formula & symmetry & functional & electronic specific heat coefficient [mJ/(mol K²)] \\
\hline
CoTaSc$_{2}$ & Imm2, No. 44 & PBEsol+DMFT & 10.144 \\